{"formula": "BaIr2GaAs", "sg": "I4mm", "xc": "PBEsol with spin–orbit coupling", "room-temperature resistivity [μΩ cm]": 28.0}
{"formula": "Bi2Sn2Te2S3", "sg": "P-3m1", "xc": "r2SCAN+rVV10", "E_form [eV/atom]": -0.38}
{"formula": "tetragonal MnIr(112)/rhombohedral MnTiO3(10-14) junction", "xc": "r2SCAN+rVV10", "shortest film–substrate distance [angstrom]": 1.84, "potential step due to the interface dipole [eV]": -0.0636}
{"formula": "BaCa3S4", "sg": "Cmmm", "xc": "DFT-PBEsol", "remark": "doubtful", "CBM effective mass [mₑ]": 0.42}
{"formula": "La4Pd2Au5", "sg": "P2/m", "xc": "DFT-r2SCAN", "La-5d N(EF) per eV per La atom": 1.02, "La-4f N(EF) per eV per La atom": 0.11, "Pd-4d N(EF) per eV per Pd atom": 0.14, "Au-5d N(EF) per eV per Au atom": 0.059}
{"formula": "C32H24Br4N8O10Zn", "sg": "P-1", "xc": "r2SCAN with spin–orbit coupling", "r2SCAN Eg w/ SOC [eV]": 2.46}
{"formula": "A15 Nb3Au", "xc": "DFT-PBEsol", "density of states N(E) averaged over approximately EF ± 0.2 eV [states/eV per atom]": 1.388}
{"formula": "C10H10Cl2", "sg": "P21", "xc": "r2SCAN+rVV10", "energy above hull (E_hull) [meV per atom]": 111, "cohesive energy per atom [eV/atom]": 4.81, "crystal density [g/cc]": 1.54}